Simulation summary

HSE06 run on SnGe2Se3 [P21/m] finished: theoretical minimum vertical gap between the valence and conduction bands = 0.52 eV, theoretical energy gap including spin-orbit interaction = 0.43 eV, theoretical Eg^dir (with SOC) = 0.50 eV
r2SCAN + spin-orbit coupling run on tetradymite-type Bi2Te2Se (remark: The undoped crystal's own electrons and holes change the coefficient by 10 μV/K or more up to 10¹⁸ per cm³ at 300 K, up to 10¹⁹ at 600 K and up to 10²⁰ at 900 K, and the second set's often at heavier doping and lower temperature too. Those values, of which some even have their sign reversed, hang on the gap, and on giving electrons and holes the same relaxation time. r2SCAN usually makes a gap too narrow. HSE06 gives these bands a gap of 0.27 eV) finished: equilibrium electron-hole pair density of the undoped crystal at 300 K = 2e+17 cm^-3, equilibrium electron-hole pair density of the undoped crystal at 600 K = 5.2e+18 cm^-3, equilibrium electron-hole pair density of the undoped crystal at 900 K = 2.1e+19 cm^-3
r2SCAN shifted to the HSE06 gap run on Al6Ca4O12Te [I-43m] finished: direct absorption onset at α = 10 μm⁻¹ = 5.23 eV, coefficient of direct absorption for 589 nm light = 0.00 per μm, ideal solar cell efficiency for a 0.5 μm thick absorber with direct absorption only = 0.0 %
r2SCAN run on a-O0.5714In0.1429Ga0.1429Zn0.1429, substitutional Si impurity at the O site, avg. over sites, EF = 0 at the VBM, references Si (elemental) and O2 (molecule) (remark: the same calculation in HSE06 failed its lab check; a learned potential made the glass; only 2 of 6 sites gave a value) finished: defect formation energy (q = 0) = 3.37 eV
HSE06 + spin-orbit coupling run on Be2MgTe3 [Cc], mobile electrons finished: Seebeck coefficient at 900 K and a carrier concentration of 1e+18 cm⁻³ = -577 uV/K, Seebeck coefficient at 900 K and a carrier concentration of 1e+19 cm⁻³ = -382 uV/K, Seebeck coefficient at 900 K and a carrier concentration of 1e+20 cm⁻³ = -211 uV/K, Seebeck coefficient at 900 K and a carrier concentration of 1e+21 cm⁻³ = -79 uV/K
HSE06 + spin-orbit coupling run on interface of Al0.125Ga0.875N with AlN, coherently strained to (0001)-oriented AlN finished: CBO (AlN − Al0.125Ga0.875N) = 1.274 eV, theoretical Eg(Al0.125Ga0.875N) = 3.584 eV, theoretical Eg(AlN) = 5.636 eV
r2SCAN+D3(BJ) run on 2H-WSe2, uniaxial strain ∥ [11-20]: -1.5% finished: c-axis lattice parameter = 13.11 Å, crystal density = 9.299 g/cm³, average nearest-neighbor distance = 2.523 Å, smallest first-neighbour distance of selenium = 2.523 Å, maximum distance from Se to its first-shell neighbors = 2.534 Å, strain averaged over the two transverse directions = 0.270 % [expt.: unstrained WSe2 (2H, P63/mmc): a = 3.282, c = 12.937 Å; unstrained WSe2 (hexagonal, P63/mmc): density = 9.2 g/cm³ (298 K)]
r2SCAN run on AuCa [Pnma] finished: ε2 at 3 eV excluding the intraband (Drude) term = 7.4, ε2 at 5 eV excluding the intraband (Drude) term = 4.5